Simulation summary

PBEsol run on GaAgBa2 (R3m) finished: unit cell volume (hexagonal axes) = 468.3 Å³, number of atoms in the cell = 12, volume per atom = 39.02 Å³
PBEsol run on InAsAl2N4 (P-42m) finished: unit-cell volume (8 atoms) = 101.6 Å³
r2SCAN+rVV10 run on Sn3ZnCs2Se8 (P2_12_12_1) finished: unit cell volume = 1813 Å³, number of formula units Z = 4
r2SCAN+rVV10 run on AlGaGe4As2 (R3m) finished: volume of the conventional unit cell (hexagonal axes) = 544.6 Å³, number of formula units Z = 3, volume per atom = 22.69 Å³
r2SCAN run on GaAl4PAs4 (Imm2) finished: unit cell volume = 446.8 Å³, number of atoms in the cell = 20
GAM run on Al3Co3W2 (P4mm) finished: volume of the conventional unit cell = 104.4 Å³, number of atoms in the cell = 8
SCC-DFTB (tight binding) run on cubic diamond (C) finished: cell volume (8 atoms) = 45.03 Å³
r2SCAN+U run on CrNaF6 (Pnma) finished: cell volume (32 atoms) = 417.9 Å³, volume per atom = 13.06 Å³
PBE+D3(BJ) run on B8N5P3 (P3m1) finished: unit-cell volume = 164.7 Å³, number of atoms in the cell = 16
r2SCAN run on PtS (P42/mmc) finished: volume of the conventional unit cell = 74.60 Å³, number of atoms in the cell = 4
r2SCAN+D3(BJ) run on ordered In2Si0.5Ge1.5O7 (P1) (remark: doubtful: the cell isn't fully relaxed) finished: unit cell volume (22 atoms) = 274.6 Å³
SevenNet-l3i5 (machine-learned potential) run on Sb2Al2N3P (P3m1) (remark: doubtful: it relaxed to a cell whose proportions differ from the given one's by over 8%) finished: conventional cell volume = 121.5 Å³, number of atoms in the cell = 8
rigid-ion Morse (force field) run on Sn3Zn2O8 (C2/m) finished: cell volume V (26 atoms) = 320.1 Å³, volume per atom = 12.31 Å³
PET-OMat-S (machine-learned potential) run on ordered Cs0.25K0.25Na0.5C (Pmm2) finished: unit-cell volume = 180.4 Å³, number of atoms in the cell = 8, volume per atom = 22.54 Å³
mBEEF run on PbSiO4 (I-4) finished: cell volume (12 atoms) = 218.5 Å³
PET-OMat-S (machine-learned potential) run on Sn3CdSe4 (R-3m) finished: unit cell volume (hexagonal axes) = 643.3 Å³, number of formula units Z = 3
PBE run on SnGeSiSe6 (P2) finished: unit cell volume (Z = 1) = 337.1 Å³
EAM (force field) run on Al2Cu7Co (Pm) finished: unit cell volume = 127.0 Å³, number of atoms in the cell = 10
HSE06 run on Si5C (Imm2) finished: cell volume = 195.1 Å³, number of formula units Z = 2
r2SCAN run on CsNiSe2H (P2_1/m) finished: unit cell volume = 272.6 Å³, number of formula units Z = 2, volume per atom = 27.26 Å³
PBEsol run on MgNa2Se2 (P-4m2) finished: unit cell volume (5 atoms) = 138.8 Å³
r2SCAN+U run on Ti4FeBiPb4O15 (Cmm2) finished: unit-cell volume = 668.5 Å³, number of formula units Z = 2
r2SCAN run on Zr8Lu7N16 (Cmcm) finished: cell volume V = 1570 Å³, number of formula units Z = 4
HSE06+D3 run on chalcopyrite ZnSiSb2 finished: volume of the unit cell = 421.0 Å³, number of atoms in the cell = 16